Calculated properties

With r2SCAN+rVV10, we obtain for PtBa6P2 (space group C2/m) a calculated band gap of 0.00 eV. With hybrid DFT (HSE06), we obtain for ZnMg2S3 (space group Cc) a mean atomic volume of 21.8 Å3/atom. Calculations on a P-for-Si substitution in La2Si2O7 (space group C2/m) (growth conditions most conducive to defect formation) with r2SCAN with HSE06 band edges yield a defect formation energy at the valence band maximum (q = +1) of -2.86 eV and a defect formation energy at the valence band maximum (q = -1) of 6.80 eV. Calculations on free holes in K4P3 (space group Cmcm) with r2SCAN + SOC (remark: The undoped crystal's own electrons and holes change the coefficient by 10 μV/K or more up to 10²¹ per cm³ at 300 K, up to 10²¹ at 600 K and up to 10²¹ at 900 K, and the second set's often at heavier doping and lower temperature too. Those values, of which some even have their sign reversed, hang on the overlap, and on giving electrons and holes the same relaxation time. r2SCAN can close a real gap. HSE06 gives these bands no gap) yield a Seebeck coefficient (1e+20 cm⁻³ doping, 600 K) of 2 μV K⁻¹ and a Seebeck coefficient (1e+21 cm⁻³ doping, 600 K) of -2 μV K⁻¹.